dolomite-type BaSn(BO3)2 | DFT (PBEsol) | ρ_calc 4.83 g/cm3
H1 K1 S1 (P2_1/m) | r2SCAN meta-GGA | ρ_calc 1.73 g/cm3 | E_hull (compound itself excluded from the hull) -170 meV atom⁻¹ | cohesion energy 2.96 eV atom⁻¹; vs experiment: H1 K1 S1 (B22, R-3m): density = 1.71 g/cm³
Ga1 I4 Na1 (Pmn2_1) | r2SCAN+rVV10 | ρ_calc 4.16 g/cm3 | cohesion energy 2.51 eV atom⁻¹
C15 TaV2 (Fd-3m), +3% biaxial strain in the (001) plane | DFT (PBEsol) | ρ_calc 10.47 g/cm3 | mean distance to the closest neighbouring atom 2.610 Å | shortest bond length from V to its first coordination sphere 2.488 Å | maximum first-shell bond length around vanadium 2.568 Å | strain component in the direction normal to (001) -3.534 %
Sc2O2Se (P63/mmc) | r2SCAN+rVV10 | ρ_calc 4.70 g/cm3 | E_hull (compound itself excluded from the hull) -13 meV atom⁻¹ | cohesion energy 6.65 eV atom⁻¹
Al1 Ga1 Ni2 (Fm-3m) | r2SCAN meta-GGA | ρ_calc 7.53 g/cm3 | E_hull (compound itself excluded from the hull) 18 meV atom⁻¹ | cohesion energy 4.46 eV atom⁻¹ | D(EF) 0.41 per eV per atom
Br6 In2 Ti1 (I4/m) | r2SCAN+rVV10 | ρ_calc 4.76 g/cm3 | E_hull (compound itself excluded from the hull) 11 meV atom⁻¹ | cohesion energy 3.22 eV atom⁻¹
BaMnF3 (Pm-3m) | r2SCAN+U | ρ_calc 4.80 g/cm3 | E_hull (compound itself excluded from the hull) 592 meV atom⁻¹ | D(EF) 0.58 per eV per atom
NaCl-type ScSb, +0.5% (110) biaxial strain | DFT (PBEsol) | ρ_calc 5.631 g/cm3 | mean distance to the closest neighbouring atom 2.903 Å | shortest bond length from Sc to its first coordination sphere 2.903 Å | maximum first-shell bond length around scandium 2.916 Å | strain component in the direction normal to (110) -0.396 %
tetragonal Lu2Ge2O7 | r2SCAN meta-GGA | ρ_calc 7.29 g/cm3 | E_hull (compound itself excluded from the hull) 18 meV atom⁻¹ | cohesion energy 6.12 eV atom⁻¹
Li2 Mn1 P1 (P4/nmm) | r2SCAN meta-GGA | ρ_calc 2.33 g/cm3 | E_hull (compound itself excluded from the hull) 143 meV atom⁻¹ | cohesion energy 2.98 eV atom⁻¹ | D(EF) 0.11 per eV per atom
Co1 F6 Ni1 (P-31c) | r2SCAN+U | ρ_calc 4.53 g/cm3